r²SCAN + spin-orbit coupling run on Ge1 N5 Nb1 Y2 (No. 36) (remark: The undoped crystal's own electrons and holes change the coefficient by 10 μV/K or more up to 10¹⁸ per cm³ at 600 K and up to 10¹⁹ at 900 K, and the second set's often at heavier doping and lower temperature too. Those values, of which some even have their sign reversed, hang on the gap, and on giving electrons and holes the same relaxation time. r2SCAN usually makes a gap too narrow. HSE06 gives these bands a gap of 1.09 eV) finished: undoped conductivity over relaxation time (300 K) = 1.5e-05 ×10¹⁸ per Ω m s, undoped conductivity over relaxation time (600 K) = 0.014 ×10¹⁸ per Ω m s, undoped conductivity over relaxation time (900 K) = 0.18 ×10¹⁸ per Ω m s
HSE06 + spin-orbit coupling run on Ag3 S2 Sb1 Se2 (No. 5) finished: undoped conductivity over relaxation time (best conducting, 600 K) = 0.00014 ×10¹⁸ per Ω m s, undoped conductivity over relaxation time (best conducting, 900 K) = 0.0084 ×10¹⁸ per Ω m s, undoped conductivity over relaxation time (second, 600 K) = 9e-05 ×10¹⁸ per Ω m s, undoped conductivity over relaxation time (second, 900 K) = 0.0062 ×10¹⁸ per Ω m s, undoped conductivity over relaxation time (third, 600 K) = 7.1e-05 ×10¹⁸ per Ω m s, undoped conductivity over relaxation time (third, 900 K) = 0.0050 ×10¹⁸ per Ω m s